Calculated properties

| compound | space group | method | result |
|---|---|---|---|
| TiSi2O6 | P42/mnm | r2SCAN | LTC in the direction of easiest heat flow at 300 K from the phonon Boltzmann equation at the r2SCAN level 16.82 W/(m K) |
| ordered Sn0.75Si0.25O2 | No. 148 | AM05 | orientationally averaged effective hole mass (harmonic average) 2.443 m0 |